Electron carriers in In3(BF4)F2 [Cmcm, #63] was studied in HSE06 + SOC, where its peak thermoelectric power factor per relaxation time at room temperature equals 10 ×10¹⁰ W/(m K² s), its peak thermoelectric power factor per relaxation time at 600 K equals 26 ×10¹⁰ W/(m K² s) and its peak thermoelectric power factor per relaxation time at 900 K equals 43 ×10¹⁰ W/(m K² s).
Electrons in MgBeSe2 [Cm] was studied in HSE06 + SOC, where its peak thermoelectric power factor per relaxation time at room temperature equals 9.4 ×10¹⁰ W/(m K² s), its peak thermoelectric power factor per relaxation time at 600 K equals 27 ×10¹⁰ W/(m K² s) and its peak thermoelectric power factor per relaxation time at 900 K equals 46 ×10¹⁰ W/(m K² s).
P-type carriers in Sr3Sn2O7 [Cmcm, #63] was studied in r²SCAN + SOC (remark: The holes are so heavy that they may hop rather than move in bands, which the calculation assumes), where its peak thermoelectric power factor per relaxation time at room temperature equals 13 ×10¹⁰ W/(m K² s), its peak thermoelectric power factor per relaxation time at 600 K equals 19 ×10¹⁰ W/(m K² s) and its peak thermoelectric power factor per relaxation time at 900 K equals 20 ×10¹⁰ W/(m K² s).
Electrons in SrHfSiO5 [C2/c] was studied in r²SCAN + SOC, where its peak thermoelectric power factor per relaxation time at room temperature equals 3.4 ×10¹⁰ W/(m K² s), its peak thermoelectric power factor per relaxation time at 600 K equals 9.9 ×10¹⁰ W/(m K² s) and its peak thermoelectric power factor per relaxation time at 900 K equals 18 ×10¹⁰ W/(m K² s).
Electron carriers in CuAlSnSe4 [I-4, #82] was studied in HSE06 + SOC, where its peak thermoelectric power factor per relaxation time at room temperature equals 6.9 ×10¹⁰ W/(m K² s), its peak thermoelectric power factor per relaxation time at 600 K equals 21 ×10¹⁰ W/(m K² s) and its peak thermoelectric power factor per relaxation time at 900 K equals 36 ×10¹⁰ W/(m K² s).
Electrons in Sr2LaNbO6 [P21/c] was studied in r²SCAN + SOC, where its peak thermoelectric power factor per relaxation time at room temperature equals 17 ×10¹⁰ W/(m K² s), its peak thermoelectric power factor per relaxation time at 600 K equals 38 ×10¹⁰ W/(m K² s) and its peak thermoelectric power factor per relaxation time at 900 K equals 50 ×10¹⁰ W/(m K² s).
P-type carriers in PtTi3S8 [R-3m, #166] was studied in r²SCAN + SOC (remark: The undoped crystal's own electrons and holes change the coefficient by 10 μV/K or more up to 10¹⁹ per cm³ at 600 K and up to 10²⁰ at 900 K, and the second set's often at heavier doping and lower temperature too. Those values hang on the gap, and on giving electrons and holes the same relaxation time. r2SCAN usually makes a gap too narrow. HSE06 gives these bands a gap of 0.74 eV), where its peak τ-scaled power factor σS²/τ at 600 K under the constraint abs(S) ≥ 100 μV K⁻¹ equals 30 ×10¹⁰ W/(m K² s).
Electron carriers in Ag4Hg3Sn2Se9 [P1, #1] was studied in HSE06 + SOC, where its peak thermoelectric power factor per relaxation time at room temperature equals 1.5 ×10¹⁰ W/(m K² s), its peak thermoelectric power factor per relaxation time at 600 K equals 4.3 ×10¹⁰ W/(m K² s) and its peak thermoelectric power factor per relaxation time at 900 K equals 7.6 ×10¹⁰ W/(m K² s).
Within HSE06 + SOC, electron carriers in Bi3GaO6 [Cmc21, #36] is found to have a peak thermoelectric power factor per relaxation time at room temperature of 5.4 ×10¹⁰ W/(m K² s), a peak thermoelectric power factor per relaxation time at 600 K of 12 ×10¹⁰ W/(m K² s) and a peak thermoelectric power factor per relaxation time at 900 K of 17 ×10¹⁰ W/(m K² s).
Within r²SCAN + SOC, p-type carriers in MgHfN2 [Pnma, #62] is found to have a peak τ-scaled power factor σS²/τ at 900 K under the constraint abs(S) ≥ 100 μV K⁻¹ of 27 ×10¹⁰ W/(m K² s).
Within HSE06 + SOC, electron carriers in Cu2CdSnTeSe3 [Cm, #8] is found to have a peak thermoelectric power factor per relaxation time at room temperature of 1.8 ×10¹⁰ W/(m K² s), a peak thermoelectric power factor per relaxation time at 600 K of 7.2 ×10¹⁰ W/(m K² s) and a peak thermoelectric power factor per relaxation time at 900 K of 15 ×10¹⁰ W/(m K² s).
Within r²SCAN + SOC, electron carriers in LaSnF7 [P21/c, #14] is found to have a peak thermoelectric power factor per relaxation time at room temperature of 3.7 ×10¹⁰ W/(m K² s), a peak thermoelectric power factor per relaxation time at 600 K of 8.1 ×10¹⁰ W/(m K² s) and a peak thermoelectric power factor per relaxation time at 900 K of 9.8 ×10¹⁰ W/(m K² s).
Within HSE06 + SOC, p-type carriers in Li2GeO3 [Cmc21, #36] is found to have a peak thermoelectric power factor per relaxation time at room temperature of 27 ×10¹⁰ W/(m K² s), a peak thermoelectric power factor per relaxation time at 600 K of 35 ×10¹⁰ W/(m K² s) and a peak thermoelectric power factor per relaxation time at 900 K of 33 ×10¹⁰ W/(m K² s).
Within HSE06 + SOC, electron carriers in C5H5N2NaO4 [P-1, #2] (remark: The electrons are so heavy that they may hop rather than move in bands, which the calculation assumes) is found to have a peak thermoelectric power factor per relaxation time at room temperature of 6.7 ×10¹⁰ W/(m K² s), a peak thermoelectric power factor per relaxation time at 600 K of 10 ×10¹⁰ W/(m K² s) and a peak thermoelectric power factor per relaxation time at 900 K of 11 ×10¹⁰ W/(m K² s).
Within r²SCAN + SOC, electron carriers in Ba3Sr4O7 [Immm, #71] is found to have a peak τ-scaled power factor σS²/τ at 600 K under the constraint abs(S) ≥ 100 μV K⁻¹ of 23 ×10¹⁰ W/(m K² s).
Within HSE06 + SOC, electron carriers in NaInSi2O6 pyroxene is found to have a peak thermoelectric power factor per relaxation time at room temperature of 2.7 ×10¹⁰ W/(m K² s), a peak thermoelectric power factor per relaxation time at 600 K of 7.6 ×10¹⁰ W/(m K² s) and a peak thermoelectric power factor per relaxation time at 900 K of 14 ×10¹⁰ W/(m K² s).
P-type carriers in rock-salt ErSb was studied in r²SCAN + SOC (remark: The undoped crystal's own electrons and holes change the coefficient by 10 μV/K or more up to 10²¹ per cm³ at 300 K, up to 10²¹ at 600 K and up to 10²¹ at 900 K, and the second set's often at heavier doping and lower temperature too. Those values, of which some even have their sign reversed, hang on the overlap, and on giving electrons and holes the same relaxation time. r2SCAN can close a real gap. In the DFT code and without spin-orbit coupling, HSE06 gives these bands no gap), where its peak thermoelectric power factor per relaxation time at room temperature equals 0.037 ×10¹⁰ W/(m K² s), its peak thermoelectric power factor per relaxation time at 600 K equals 0.23 ×10¹⁰ W/(m K² s) and its peak thermoelectric power factor per relaxation time at 900 K equals 0.66 ×10¹⁰ W/(m K² s).
Within r²SCAN + SOC, holes in Ba2Nb2O7 [Cmc21] is found to have a peak thermoelectric power factor per relaxation time at room temperature of 15 ×10¹⁰ W/(m K² s), a peak thermoelectric power factor per relaxation time at 600 K of 21 ×10¹⁰ W/(m K² s) and a peak thermoelectric power factor per relaxation time at 900 K of 24 ×10¹⁰ W/(m K² s).
Within HSE06 + SOC, electron carriers in KY(BH4)4 [Cmcm, #63] is found to have a peak thermoelectric power factor per relaxation time at room temperature of 8.3 ×10¹⁰ W/(m K² s), a peak thermoelectric power factor per relaxation time at 600 K of 18 ×10¹⁰ W/(m K² s) and a peak thermoelectric power factor per relaxation time at 900 K of 21 ×10¹⁰ W/(m K² s).
Within r²SCAN + SOC, p-type carriers in RbTl(SO4)2 [R32, #155] is found to have a peak thermoelectric power factor per relaxation time at room temperature of 9.5 ×10¹⁰ W/(m K² s), a peak thermoelectric power factor per relaxation time at 600 K of 15 ×10¹⁰ W/(m K² s) and a peak thermoelectric power factor per relaxation time at 900 K of 16 ×10¹⁰ W/(m K² s).
Within HSE06 + SOC, p-type carriers in Mg4P6N12Se [I-43m, #217] is found to have a peak thermoelectric power factor per relaxation time at room temperature of 9.9 ×10¹⁰ W/(m K² s), a peak thermoelectric power factor per relaxation time at 600 K of 17 ×10¹⁰ W/(m K² s) and a peak thermoelectric power factor per relaxation time at 900 K of 18 ×10¹⁰ W/(m K² s).
Electron carriers in Cd3Te2Se [Cc, #9] was studied in HSE06 + SOC, where its peak thermoelectric power factor per relaxation time at room temperature equals 1.2 ×10¹⁰ W/(m K² s), its peak thermoelectric power factor per relaxation time at 600 K equals 3.4 ×10¹⁰ W/(m K² s) and its peak thermoelectric power factor per relaxation time at 900 K equals 6.1 ×10¹⁰ W/(m K² s).
Within r²SCAN + SOC, holes in SrGeSe2 [Pmc21] (remark: The undoped crystal's own electrons and holes change the coefficient by 10 μV/K or more up to 10¹⁸ per cm³ at 900 K, and the second set's often at heavier doping and lower temperature too. Those values hang on the gap, and on giving electrons and holes the same relaxation time. r2SCAN usually makes a gap too narrow. HSE06 gives these bands a gap of 1.07 eV) is found to have a peak τ-scaled power factor σS²/τ at room temperature under the constraint abs(S) ≥ 100 μV K⁻¹ of 9.9 ×10¹⁰ W/(m K² s).
Within hybrid DFT (HSE06), holes in TlNdSe2 [R-3m] is found to have a peak thermoelectric power factor per relaxation time at room temperature of 2.2 ×10¹⁰ W/(m K² s), a peak thermoelectric power factor per relaxation time at 600 K of 6.0 ×10¹⁰ W/(m K² s) and a peak thermoelectric power factor per relaxation time at 900 K of 11 ×10¹⁰ W/(m K² s).
Electrons in Hg2CdTe2Se [Cmc21] was studied in r²SCAN + SOC (remark: The undoped crystal's own electrons and holes change the coefficient by 10 μV/K or more up to 10¹⁸ per cm³ at 300 K, up to 10¹⁸ at 600 K and up to 10¹⁹ at 900 K, and the second set's often at heavier doping and lower temperature too. Those values hang on the gap, and on giving electrons and holes the same relaxation time. r2SCAN can close a real gap. HSE06 gives these bands a gap of 0.25 eV), where its peak thermoelectric power factor per relaxation time at room temperature equals 0.49 ×10¹⁰ W/(m K² s), its peak thermoelectric power factor per relaxation time at 600 K equals 1.8 ×10¹⁰ W/(m K² s) and its peak thermoelectric power factor per relaxation time at 900 K equals 3.6 ×10¹⁰ W/(m K² s).
Holes in CsSmS2 [R-3m] was studied in hybrid DFT (HSE06), where its peak τ-scaled power factor σS²/τ at room temperature under the constraint abs(S) ≥ 100 μV K⁻¹ equals 11 ×10¹⁰ W/(m K² s).
Within r²SCAN + SOC, electron carriers in MgGa2Se4 [I-4, #82] is found to have a peak thermoelectric power factor per relaxation time at room temperature of 2.2 ×10¹⁰ W/(m K² s), a peak thermoelectric power factor per relaxation time at 600 K of 12 ×10¹⁰ W/(m K² s) and a peak thermoelectric power factor per relaxation time at 900 K of 32 ×10¹⁰ W/(m K² s).
Within r²SCAN + SOC, electron carriers in scheelite-type RbReO4 is found to have a peak thermoelectric power factor per relaxation time at room temperature of 5.7 ×10¹⁰ W/(m K² s), a peak thermoelectric power factor per relaxation time at 600 K of 10 ×10¹⁰ W/(m K² s) and a peak thermoelectric power factor per relaxation time at 900 K of 11 ×10¹⁰ W/(m K² s).
Electrons in TaP [I41md] was studied in HSE06 + SOC, where its peak τ-scaled power factor σS²/τ at 600 K under the constraint abs(S) ≥ 100 μV K⁻¹ equals 80 ×10¹⁰ W/(m K² s).
Electrons in tolovkite (IrSbS) [P213] was studied in HSE06 + SOC, where its peak thermoelectric power factor per relaxation time at room temperature equals 21 ×10¹⁰ W/(m K² s), its peak thermoelectric power factor per relaxation time at 600 K equals 54 ×10¹⁰ W/(m K² s) and its peak thermoelectric power factor per relaxation time at 900 K equals 74 ×10¹⁰ W/(m K² s).
Within r²SCAN + SOC, electrons in La3Cu3Sb4 [I-43d] (remark: The undoped crystal's own electrons and holes change the coefficient by 10 μV/K or more up to 10¹⁹ per cm³ at 600 K and up to 10¹⁹ at 900 K, and the second set's often at heavier doping and lower temperature too. Those values hang on the gap, and on giving electrons and holes the same relaxation time. r2SCAN usually makes a gap too narrow. HSE06 gives these bands a gap of 0.40 eV) is found to have a peak thermoelectric power factor per relaxation time at room temperature of 4.0 ×10¹⁰ W/(m K² s), a peak thermoelectric power factor per relaxation time at 600 K of 11 ×10¹⁰ W/(m K² s) and a peak thermoelectric power factor per relaxation time at 900 K of 19 ×10¹⁰ W/(m K² s).
Electrons in Ca4SbAsO [I4mm] was studied in r²SCAN + SOC, where its peak τ-scaled power factor σS²/τ at 600 K under the constraint abs(S) ≥ 100 μV K⁻¹ equals 7.7 ×10¹⁰ W/(m K² s) and its peak τ-scaled power factor σS²/τ at 900 K under the constraint abs(S) ≥ 100 μV K⁻¹ equals 15 ×10¹⁰ W/(m K² s).